Simulation summary

Formula	Symmetry	System	Method	Remark	Result	expt.
cubic ScZrCoZn	F-43m	-	DFT-PBE	-	ΔEf -0.29 eV atom⁻¹	-
ThPSe	P4/nmm	-	r²SCAN+rVV10	-	ΔEf -1.65 eV atom⁻¹	-
monoclinic TiPtPd2Si4	Pm	-	PET-OMAD-S (machine-learned potential)	-	VRH shear modulus G 42.82 GPa; E_VRH 117.0 GPa	-
tetragonal Mn4CuZnAl2	P4/mmm	-	DFT-r2SCAN	-	net magnetization 0.00 μ_B/atom	-
hexagonal SbI3 (antimony(III) iodide)	P63/mmc	-	r²SCAN+D4	-	electron density-of-states effective mass 8.24 m₀; minimum interband spacing to the next-higher band over near-edge electron states 0.00 eV; minimum directional electron effective mass 0.46 m₀; largest principal value of the conduction-band effective mass tensor 16.84 m₀; splitting between the lowest and next conduction bands at the conduction band minimum 0.00 eV; m*_DOS,h 2.92 m₀	-
tetragonal CaMn4O5	I-4	-	r²SCAN+U	-	crystal density 4.04 g/cm³; E_hull (compound itself excluded from the hull) 49 meV atom⁻¹	-
triclinic Rh5CdZnIn37	P1	-	DFT-r2SCAN	-	average volume per atom 23.6 Å^3/atom	-
La2(CN2)NCl	Cmmm	-	DFT-HSE06	-	theoretical smallest direct band-gap energy Eg,dir 3.42 eV	-
D019 Fe3Ge(0001) surface	P63/mmc	8.3 Å film	DFT-PBE	doubtful: it includes the strain energy of another functional's geometry	surface energy per unit area 1.91 J/m^2	-
tetragonal SrPb5Sn2	I4/mmm	-	DFT-PBEsol	-	net magnetization 0.00 μ_B/atom	-
tetragonal LaAgSb2	P4/nmm	at 2 GPa	PET-OMAD-S (machine-learned potential)	-	VRH shear modulus G 31.81 GPa; E_VRH 83.14 GPa; elastic stiffness coefficient c11 117.3 GPa; elastic stiffness coefficient c12 63.05 GPa; elastic stiffness coefficient c13 49.09 GPa; elastic stiffness coefficient c33 95.84 GPa	-
rhombohedral ordered GaP0.5Sb0.5	R-3m	on the lattice of In2PSb	DFT-PBEsol	-	density of states N(E) averaged over approximately EF ± 0.2 eV 0.530 states/eV per atom; Fermi velocity averaged over the Fermi surface 7.858 10⁵ m/s; ħω_p (directional average) 6.678 eV; ħω_p,ab 6.893 eV; free-carrier plasma energy in the c direction 6.225 eV; direction-averaged ρλ 10.45 10⁻¹⁶ Ω m²	-
tetragonal Y2Pd2H	P4/mmm	-	a learned potential, Reuss's bound at 300 K, on a structure that the potential relaxed and DFT didn't	-	KR (300 K, MLIP) 95.9 GPa	-
cubic perovskite CsCdF3	Pm-3m	+2% biaxial strain in the (001) plane, other dimensions held	DFT-PBEsol	doubtful	hole effective mass mh* harmonically averaged over directions 0.970 m₀	-
orthorhombic GaI (gallium(I) iodide)	Cmcm	-	r²SCAN, of the electrons alone, at long wavelengths	-	optical anisotropy Δn 0.110; optical refractive index 3.060	-
tetragonal LuBiV2O8	I-4m2	-	r²SCAN+rVV10	-	ΔEf -2.71 eV atom⁻¹	-
orthorhombic ordered LuAlGe0.5Si0.5	Imm2	-	RPBE+D3	-	density of states N(E) averaged over approximately EF ± 0.2 eV 0.190 states/eV per atom	-
rhombohedral Ca2PoBr2	R-3m	-	rev-vdW-DF2	-	ΔEf -1.82 eV atom⁻¹	-
niobium iron antimonide half-Heusler	-	-	DFT-PBE	-	ΔEf -0.34 eV atom⁻¹	-
orthorhombic Ga2AsBr	Pmn21	-	rev-vdW-DF2	doubtful	average electron effective mass 0.23 m₀	-
Ni2AuIn3	Cmmm	-	DFT-PBE	-	average volume per atom 19.4 Å^3/atom	-
tetragonal Tl2HgF2	I4/mmm	-	optB86b-vdW	-	net magnetization 0.00 μ_B/atom	-
trigonal SiC (carborundum)	P3m1	at 2.5 GPa	DFT-PBEsol	-	hole effective mass mh* harmonically averaged over directions 0.573 m₀	SiC (4H, P63mc) at ambient pressure: hole mass 1 m_e (300 K)
germanium-doped GaAs with a dopant concentration of 10^17 cm⁻³, grown at 800 °C and anion share 0	-	-	r²SCAN	an upper limit	common logarithm of the compensating charge per cubic centimetre 12	-
hexagonal RbSbF6 (rubidium hexafluoroantimonate)	P63mc	-	DFT-PBE	-	theoretical smallest direct band-gap energy Eg,dir 5.37 eV	-
monoclinic RhPtSi2	P21/m	-	DFT-r2SCAN	-	average volume per atom 14.4 Å^3/atom	-
TaScS2	P-6m2	-	PET-OMat-S (machine-learned potential)	-	ΔEf -0.94 eV atom⁻¹	-
tetragonal PbTiO3 (lead(II) titanate)	P4mm	+0.75% biaxial strain in the (001) plane	DFT-PBEsol	-	(001) out-of-plane strain -1.886 %	-
rutile vanadium(IV) oxide	-	In_V, 1 in 8	vdW-DF-C09	-	density of states N(E) averaged over approximately EF ± 0.4 eV 0.446 states/eV per atom; spin polarization P close to the Fermi level 77.11 %; total spin moment ms of the cell 6 μ_B; largest on-site spin moment 1.046 μ_B	-
trigonal SrLa4Ti4O15	P3c1	-	DFT-r2SCAN	-	static k value 58.8	SrLa4Ti4O15 (phase not stated): static permittivity 43.8 (ceramic, at 4.15 GHz)
YScTa2O8	P2	-	DFT-PBEsol	-	average volume per atom 12.1 Å^3/atom	-
orthorhombic ordered Ga0.5Al0.5P0.5Sb0.5	Pmm2	-	DFT-r2SCAN	-	average volume per atom 24.5 Å^3/atom	-